Calculated properties

According to r²SCAN, CaLaPd2As2 [P-3m1, trigonal] ((0001) plane strained biaxially by -0.75%) has a density of states N(E) averaged over approximately EF ± 0.2 eV of 0.233 states/eV per atom, a strain energy of 1.982 meV per atom and an average in-plane stress (tensile positive) of -1.920 GPa. At the r²SCAN level, ZrIrCu [Cmcm, orthorhombic] shows a density of states N(E) averaged over approximately EF ± 0.2 eV of 0.572 states/eV per atom. At the GGA-PBEsol level, BaCd2Al [Cmcm, orthorhombic] (constrained to the BaZn2Al lattice) shows a density of states N(E) averaged over approximately EF ± 0.2 eV of 0.480 states/eV per atom. According to r²SCAN, TiAuGa2 [P4/mmm, tetragonal] (constrained to the TiAuAl2 lattice) has a density of states N(E) averaged over approximately EF ± 0.2 eV of 0.448 states/eV per atom and an average vF of 5.288 10⁵ m/s. According to BLYP, In4NP3 [R3m] (+2% biaxial strain in the (0001) plane) (remark: doubtful: the average over energy may be far from the value at the Fermi level itself, and can even change the other way) has a density of states N(E) averaged over approximately EF ± 0.2 eV of 0.057 states/eV per atom. At the HISS level, FeCu4S4 [I-42m, tetragonal] (+3% strain applied along the [001] axis) shows a density of states N(E) averaged over approximately EF ± 0.2 eV of 0.266 states/eV per atom, a spin polarization ratio near the Fermi energy of 89.39 %, a largest single-site spin moment (m_max) of 3.703 μB, a strain energy of 2.828 meV per atom and a tension-positive uniaxial stress of 1.764 GPa. At the WC level, W2TiTa2C5 [R3m, rhombohedral] (remark: doubtful) shows a density of states N(E) averaged over approximately EF ± 0.2 eV of 0.362 states/eV per atom. At the GGA-PBEsol level, Cd4SnSb [P4/mmm, tetragonal] shows a density of states N(E) averaged over approximately EF ± 0.2 eV of 0.473 states/eV per atom, a direction-averaged Drude plasma frequency of 5.331 eV, an in-plane Drude plasma frequency of 4.806 eV, a c-axis unscreened plasma energy of 6.249 eV, a bulk resistivity × MFP, directional mean of 15.61 10⁻¹⁶ Ω m² and a resistivity–mean free path product in the basal plane of 19.59 10⁻¹⁶ Ω m². According to r²SCAN, RuRh3Co2 [P3m1, trigonal] has a density of states N(E) averaged over approximately EF ± 0.2 eV of 1.094 states/eV per atom, a spin polarization ratio near the Fermi energy of -16.44 % and a largest single-site spin moment (m_max) of 2.066 μB. At the r²SCAN level, RhAgNiAl5 [P3m1, trigonal] (under 6 GPa pressure) shows a density of states N(E) averaged over approximately EF ± 0.2 eV of 0.206 states/eV per atom. At the BEEF-vdW level, Li4NiZn3 [P4/mmm] shows a density of states N(E) averaged over approximately EF ± 0.2 eV of 0.419 states/eV per atom. At the LDA level, lithium hexafluoromolybdate(IV) [P312, trigonal] ((0001) plane strained biaxially by -0.5%) shows a density of states N(E) averaged over approximately EF ± 0.2 eV of 0.857 states/eV per atom, a spin polarization ratio near the Fermi energy of 100 % and a largest single-site spin moment (m_max) of 1.613 μB. At the r2SCAN+D3(BJ) level, BaCd2Sb [P4mm] shows a density of states N(E) averaged over approximately EF ± 0.2 eV of 0.464 states/eV per atom and an average vF of 4.636 10⁵ m/s. According to OFR2, TiTa2Nb3 [P4/mmm, tetragonal] (-3% strain applied along the [110] axis) has a density of states N(E) averaged over approximately EF ± 0.2 eV of 1.639 states/eV per atom, a strain energy of 4.968 meV per atom and a tension-positive uniaxial stress of -2.862 GPa. At the r²SCAN level, Ce2Pt4ZnPb3 [P-4m2, tetragonal] shows a density of states N(E) averaged over approximately EF ± 0.2 eV of 1.698 states/eV per atom, a spin polarization ratio near the Fermi energy of 65.28 % and a largest single-site spin moment (m_max) of 0.755 μB. At the r²SCAN level, the (101) surface of MoSi2-type Ti2Pd [I4/mmm, tetragonal] (14.7 Å thick layer) shows a density of states N(E) averaged over approximately EF ± 0.2 eV of 0.858 states/eV per atom. According to GGA-PBEsol, Pd3CuIn2 [P3m1, trigonal] (remark: doubtful) has a density of states N(E) averaged over approximately EF ± 0.2 eV of 0.416 states/eV per atom. According to OFR2, Hf3Au [P4/mmm, tetragonal] has a density of states N(E) averaged over approximately EF ± 0.2 eV of 0.792 states/eV per atom and an average vF of 2.790 10⁵ m/s. At the LDA (VWN) level, RhPdCuAl [F-43m, cubic] (under 12 GPa pressure) shows a density of states N(E) averaged over approximately EF ± 0.2 eV of 0.267 states/eV per atom and an average vF of 6.448 10⁵ m/s. At the r²SCAN level, CrCo3 [I4/mmm, tetragonal] shows a density of states N(E) averaged over approximately EF ± 0.2 eV of 0.994 states/eV per atom, an average vF of 3.067 10⁵ m/s, a spin polarization ratio near the Fermi energy of -20.47 % and a largest single-site spin moment (m_max) of 1.625 μB. At the r2SCAN+rVV10 level, La4CoBiSb [Amm2, orthorhombic] shows a density of states N(E) averaged over approximately EF ± 0.2 eV of 0.658 states/eV per atom. According to GGA-PBEsol, the (11-20) surface of NiCu3Al6 [P3m1, trigonal] (8.2 Å thick layer) has a density of states N(E) averaged over approximately EF ± 0.2 eV of 0.288 states/eV per atom. According to LDA, the (100) surface of Ti2Te3 [C2/m, monoclinic] (6.0 Å thick layer) has a density of states N(E) averaged over approximately EF ± 0.2 eV of 0.910 states/eV per atom. At the GGA-PBEsol level, Ba2Li2CoO2Se2 [I4/mmm, tetragonal] shows a density of states N(E) averaged over approximately EF ± 0.2 eV of 0.288 states/eV per atom, a spin polarization ratio near the Fermi energy of -77.62 %, a polycrystalline shear modulus in the Voigt-Reuss-Hill approximation of 38.07 GPa, an aggregate Young's modulus Y (VRH) of 95.07 GPa, a C11 of 111.2 GPa and a C12 of 44.38 GPa. At the HSE level, SrMgZn3 [I-4m2, tetragonal] shows a density of states N(E) averaged over approximately EF ± 0.2 eV of 0.462 states/eV per atom. According to HSE, HfPdCu4 [F-43m, cubic] has a density of states N(E) averaged over approximately EF ± 0.2 eV of 0.363 states/eV per atom. According to r²SCAN, Ba2Al7Si [P-4m2, tetragonal] has a density of states N(E) averaged over approximately EF ± 0.2 eV of 0.197 states/eV per atom. At the LDA level, NiCuTe [F-43m, cubic] shows a density of states N(E) averaged over approximately EF ± 0.2 eV of 0.507 states/eV per atom and an average vF of 6.040 10⁵ m/s. According to GGA-PBEsol, Sb3AlNAs3 [Cm, monoclinic] (constrained to the In3AlNAs3 lattice) has a density of states N(E) averaged over approximately EF ± 0.2 eV of 0.417 states/eV per atom. According to r²SCAN, rutile-type palladium(II) fluoride (remark: doubtful: a missing or small moment may come from starting with too little spin, or none) has a density of states N(E) averaged over approximately EF ± 0.2 eV of 0.850 states/eV per atom. According to GGA-PBEsol, the (100) surface of Y2IrNiAl [Imm2, orthorhombic] (8.3 Å thick layer) has a density of states N(E) averaged over approximately EF ± 0.2 eV of 0.838 states/eV per atom. At the LDA level, manganese disilicide [P6422, hexagonal] (constrained to the VSi2 lattice) shows a density of states N(E) averaged over approximately EF ± 0.2 eV of 0.493 states/eV per atom, a spin polarization ratio near the Fermi energy of 61.26 % and a largest single-site spin moment (m_max) of 1.076 μB.